Simulation summary

## Ga2PSb (P3m1, #156)
MACE-MPA-0 (machine-learned potential) results
unit cell volume: 102.0 Å³
number of atoms in the cell: 4
volume per atom: 25.50 Å³